DFT results

| Crystal | Symmetry | Method | Result |
|---|---|---|---|
| KAl2SbO6 | C2/m, no. 12 | r2SCAN | unit-cell volume 1719 Å³; number of formula units Z 14 |
| Rb2AgCl | Cmcm, no. 63 | r2SCAN | unit-cell volume 619.8 Å³; number of formula units Z 4 |
| VSn3O8 | Immm, no. 71 | HSEsol | unit-cell volume 268.7 Å³; number of formula units Z 2; volume per atom 11.19 Å³ |
| rocksalt calcium monotelluride | Fm-3m, no. 225 | PET-MAD-S 1.6 (machine-learned potential) | unit-cell volume 260.4 Å³; number of formula units Z 4 |